Computed values

Co$_5$MoZr$_6$ in No. 65; r2SCAN with spin–orbit coupling; spin-only saturation magnetization μ₀M_s 0.22 T